stannite Ag2CdSe4Sn by PBEsol => lowest zone-centre optic mode frequency (negative when imaginary) 27.69 cm⁻¹
chalcopyrite copper thiogallate, uniaxially strained by -1% along [110] by r2SCAN => lowest zone-centre optic mode frequency (negative when imaginary) 83.75 cm⁻¹
Ag4Si (Im-3m) by HSE06 => lowest zone-centre optic mode frequency (negative when imaginary) -41.24 cm⁻¹
RbCo2P2 (I4/mmm) by PBEsol => lowest zone-centre optic mode frequency (negative when imaginary) 87.61 cm⁻¹
F6HgNaRb2 (Fm-3m) by PET-MAD-S 1.6 (machine-learned potential) => lowest zone-centre optic mode frequency (negative when imaginary) 16.33 cm⁻¹
Al3Ni2 (Immm), +2% biaxial strain in the (100) plane by PBEsol => lowest zone-centre optic mode frequency (negative when imaginary) 78.94 cm⁻¹
Br4GaHg (P-1), at p = 4.5 GPa by rVV10 => lowest zone-centre optic mode frequency (negative when imaginary) 24.86 cm⁻¹
CHf2Se (R3m) by MACE-MPA-0 (machine-learned potential) => lowest zone-centre optic mode frequency (negative when imaginary) 105.2 cm⁻¹
IrMgNiSc (F-43m) by PET-OMat-S (machine-learned potential) => lowest zone-centre optic mode frequency (negative when imaginary) 136.8 cm⁻¹
Ba6Bi3Br2I (C2/m), constrained to the Sr6Bi3IBr2 lattice by SevenNet-l3i5 (machine-learned potential) => lowest zone-centre optic mode frequency (negative when imaginary) 39.64 cm⁻¹
zinc-blende mercury(II) selenide (F-43m), (110) in-plane biaxial strain of +2% by PET-OMat-S (machine-learned potential) => lowest zone-centre optic mode frequency (negative when imaginary) 102.5 cm⁻¹
AgPdSc (Cmcm) by PET-MAD-S 1.6 (machine-learned potential) => lowest zone-centre optic mode frequency (negative when imaginary) 61.14 cm⁻¹
Fe2MnNi3 (P4/mmm) by PET-OMat-S (machine-learned potential) => lowest zone-centre optic mode frequency (negative when imaginary) 129.0 cm⁻¹
IrGe2 (Pnnm) by PET-OMat-S (machine-learned potential) => lowest zone-centre optic mode frequency (negative when imaginary) 60.69 cm⁻¹
S3Se3TiZr2 (P3m1), constrained to the HfZr2S3Se3 lattice by rVV10 => lowest zone-centre optic mode frequency (negative when imaginary) -77.37 cm⁻¹
KNa4CuO2Se (P4/mmm), -3% uniaxial strain along [001] by r2SCAN => lowest zone-centre optic mode frequency (negative when imaginary) 70.54 cm⁻¹, average high-frequency dielectric constant 3.337, directionally averaged long-wavelength refractive index 1.827, birefringence (ne − no) 0.022
GeNbNi (P4/nmm) by PBEsol => lowest zone-centre optic mode frequency (negative when imaginary) 106.2 cm⁻¹, basal-plane resistivity due to electron-phonon scattering at 300 K 47.88 μΩ cm, 300 K lattice-scattering resistivity along c 18.08 μΩ cm, electron-phonon mass enhancement parameter λ 0.337, electronic MFP λe (T = 300 K) 4.247 nm
SrAg2Ga2 (I4/mmm) by PET-MAD-S 1.6 (machine-learned potential) (remark: doubtful: it relaxed to a cell whose proportions differ from the given one's by over 8%) => lowest zone-centre optic mode frequency (negative when imaginary) 60.47 cm⁻¹
STe3V2 (P-3m1) by rVV10 => lowest zone-centre optic mode frequency (negative when imaginary) 13.28 cm⁻¹
laitakarite (Bi4SSe2), at p = 4.5 GPa by HSE06+D3(BJ) => lowest zone-centre optic mode frequency (negative when imaginary) 39.66 cm⁻¹
CaSSeSr (R3m) by PBEsol => lowest zone-centre optic mode frequency (negative when imaginary) 120.6 cm⁻¹, average κL at 300 K 6.400 W m-1 K-1, κL (⊥ c, 300 K) 6.541 W m-1 K-1, lattice thermal conductivity parallel to c (300 K) 6.117 W m-1 K-1, isotropic average of the lattice thermal conductivity tensor at 300 K in the absence of isotopic disorder 6.572 W m-1 K-1
Mg2Zn3SSe4 (R3m), -0.8% biaxial strain in the (10-10) plane by PBEsol => lowest zone-centre optic mode frequency (negative when imaginary) 32.49 cm⁻¹
Ga3Al2As4Sb (R3m) by r2SCAN => lowest zone-centre optic mode frequency (negative when imaginary) 44.42 cm⁻¹, average κL at 300 K 27.09 W m-1 K-1, κL (⊥ c, 300 K) 30.85 W m-1 K-1, lattice thermal conductivity parallel to c (300 K) 19.56 W m-1 K-1, isotropic average of the lattice thermal conductivity tensor at 300 K in the absence of isotopic disorder 27.60 W m-1 K-1
Cu4Zn5 (I4/mmm), at p = 16 GPa by HSE06 => lowest zone-centre optic mode frequency (negative when imaginary) 112.2 cm⁻¹